Computed values

Calculations on rock-salt InAs (No. 225) with r2SCAN meta-GGA yield an arsenic 4p band centre (filled states only, Fermi level at zero) of -2.61 eV.

With r2SCAN meta-GGA, we obtain for CaY2InO (No. 123) a mean net atomic charge of Ca from Bader analysis of 1.26 e, a mean net atomic charge of Y from Bader analysis of 1.39 e, a mean net atomic charge of In from Bader analysis of -2.45 e and a mean net atomic charge of O from Bader analysis of -1.59 e.

With DFT (PBEsol), we obtain for LaCo2Ga2B (No. 123) (+3.38% shear deformation between [100] and [001]) a lowest optical-branch frequency at the BZ center (negative for an imaginary mode) of 107.0 1/cm.

With r2SCAN meta-GGA, we obtain for Mg2MoPt9 (No. 123) a bulk modulus B0 of 228 GPa.

Calculations on the Y self-interstitial (Y_i) in spinel Y2MgS4 with r²SCAN with HSE06 band edges (remark: further charges may be stable) yield an unpaired-spin count for q = +3 of 0.00, an unpaired-spin count for q = +2 of 1 and an unpaired-spin count for q = +1 of 0.00.

With r²SCAN+rVV10, we obtain for Sn4SeS3 (No. 6) a VBM-referenced center of mass of the occupied S 3p partial DOS of -3.32 eV.

Calculations on MgPdAg (No. 194) with r2SCAN meta-GGA yield an atomic volume of 16.4 Å^3/atom.

Calculations on Sr3Al4 (No. 71) with r2SCAN meta-GGA yield an average atomic basin volume of strontium from Bader analysis of 23.4 Å^3 and an average atomic basin volume of aluminum from Bader analysis of 37.4 Å^3.

Calculations on LiBaAlV2Si3O12 (No. 4) with r²SCAN+U yield a maximum local magnetic moment of 1.49 μB, a saturation magnetization of 0.00 T and a ferromagnetic stabilization energy relative to the lowest competing magnetic order of -1 meV per magnetic atom.

Calculations on Y2MgZn16 (No. 160) with r2SCAN meta-GGA yield an E_f of -0.28 eV per atom.

Calculations on MnNi4 (No. 87) with r2SCAN meta-GGA yield a hyperbolic spectral bandwidth Δ(ħω) of 0.00 eV and an average interband dielectric loss factor ε″ over the 800–2500 nm band of 40.

With r2SCAN meta-GGA, we obtain for Sr2CaAl2Ge2 (Immm) a germanium electric field gradient (Vzz) of 1.94 ×10²¹ V/m², a Ge quadrupolar asymmetry parameter ηQ of 0.79, an absolute value of eQV_zz/h at the germanium nucleus of 9.20 MHz and a frequency of the uppermost Ge NQR line of 1.45 MHz.